First-principles data

rhombohedral Hf8C4ON3 in R-3m, rhombohedral
functional: r2SCAN meta-GGA
mean net atomic charge of Hf from Bader analysis: 2.05 e
mean net atomic charge of C from Bader analysis: -2.25 e
mean net atomic charge of O from Bader analysis: -1.51 e
mean net atomic charge of N from Bader analysis: -1.95 e

orthorhombic Si2Se in Cmcm, orthorhombic
functional: r2SCAN+rVV10
ΔHf: -0.20 eV/atom

monoclinic MoSbOF9 in P21/c, monoclinic
functional: r2SCAN+rVV10
Sb quadrupolar coupling constant CQ (absolute value): 287 MHz
highest nuclear quadrupole resonance frequency of antimony: 86.1 MHz
Vzz(O): 4.15 ×10²¹ V/m²
quadrupole asymmetry parameter for oxygen: 0.89
O quadrupolar coupling constant CQ (absolute value): 2.57 MHz
highest nuclear quadrupole resonance frequency of oxygen: 0.691 MHz

tetragonal Mg4FeRh5 in P4/mmm, tetragonal, Pt substituting for Rh (PtRh) (site 2 of 3), 5% Pt substitution
functional: DFT (PBEsol)
DOS spin polarization near EF: -2.23 %
total spin magnetic moment of the cell: 17.43 μB
largest local magnetic moment (spin contribution): 3.239 μB